Computed values

Y4Co7Sn6 (space group Im-3m) by r²SCAN -> yttrium 4d density of states at the Fermi energy per eV per yttrium atom 0.27, cobalt 3d density of states at the Fermi energy per eV per cobalt atom 0.58, tin 5s density of states at the Fermi energy per eV per tin atom 0.019, tin 5p density of states at the Fermi energy per eV per tin atom 0.20
Au₂AgPd₃ (space group Cmmm, No. 65) by r²SCAN -> palladium 4d density of states at the Fermi energy per eV per palladium atom 0.57, silver 4d density of states at the Fermi energy per eV per silver atom 0.062, gold 5d density of states at the Fermi energy per eV per gold atom 0.13
InAuPdMg (space group F4̄3m, No. 216) by r²SCAN -> palladium 4d density of states at the Fermi energy per eV per palladium atom 0.19, gold 5d density of states at the Fermi energy per eV per gold atom 0.067, indium 5s density of states at the Fermi energy per eV per indium atom 0.093, indium 5p density of states at the Fermi energy per eV per indium atom 0.46
BiIn₂Zn (space group R3m, No. 160) by r2SCAN+rVV10 -> zinc 3d density of states at the Fermi energy per eV per zinc atom 0.011, indium 5s density of states at the Fermi energy per eV per indium atom 0.14, indium 5p density of states at the Fermi energy per eV per indium atom 0.29, bismuth 6s density of states at the Fermi energy per eV per bismuth atom 0.029, bismuth 6p density of states at the Fermi energy per eV per bismuth atom 0.43